Within DFT (LDA), GeAs4S7 (P-3m1) is found to have a unit cell volume (Z = 1) of 227.6 Å³ and a volume per atom of 18.96 Å³.
strontium chromium niobium oxide (Sr2CrNbO6) (C2/m) was studied in DFT-r2SCAN (remark: not the ground state), where its unit cell volume (Z = 2) equals 244.7 Å³.
Within DFT-PBE, magnesium ruthenium oxide (MgRuO3) (Pnma) is found to have a unit cell volume of 204.3 Å³ and a number of formula units Z of 4.
the La-Pt-Sn compound LaPt2Sn2 (P21/m) was studied in DFT-r2SCAN, where its unit cell volume (10 atoms) equals 242.1 Å³.
Within DFT-r2SCAN, the Mn-Cu-Zn compound MnCu6Zn (C2/m) is found to have a unit cell volume (Z = 2) of 193.1 Å³.
Within DFT-r2SCAN, ZrSiGe (F222) is found to have a unit cell volume (Z = 8) of 415.4 Å³.
Within DFT-r2SCAN, the La-Ir compound La2Ir7 (R-3m) is found to have a unit cell volume (hexagonal axes) of 987.1 Å³ and a number of atoms in the cell of 54.
Within r2SCAN+U, yttrium molybdenum oxide (Y3MoO7) (C2221) is found to have a unit cell volume (Z = 4) of 575.5 Å³ and a volume per atom of 13.08 Å³.
Within DFT-PBEsol, HfTi3Si3Ge (Pm) is found to have a unit cell volume of 123.4 Å³ and a number of formula units Z of 1.
the La-Cd compound LaCd2 (P6/mmm) was studied in DFT-PBEsol, where its unit cell volume equals 75.83 Å³ and its number of atoms in the cell equals 3.
BaCuSn3 (I4mm) was studied in SevenNet-l3i5 (machine-learned potential), where its unit cell volume equals 275.5 Å³ and its number of formula units Z equals 2.
Within DFT-r2SCAN, RbBaTiTaO6 (P3m1) is found to have a unit cell volume (Z = 3) of 412.8 Å³.
Within DFT-PBE, ordered GaSb0.25As0.75 (P-43m) is found to have a unit cell volume of 202.0 Å³ and a number of atoms in the cell of 8.
tungsten molybdenum germanide (W2MoGe6) (C222) was studied in r2SCAN+D3(BJ), where its unit cell volume (Z = 2) equals 266.9 Å³.
Within HSE12s, Zr4RhGa (I422) is found to have a unit cell volume (12 atoms) of 238.2 Å³.
Within MACE-MPA-0 (machine-learned potential), potassium cobalt selenide (KCo2Se2) (I4/mmm) is found to have a unit cell volume of 204.4 Å³, a number of formula units Z of 2 and a volume per atom of 20.44 Å³.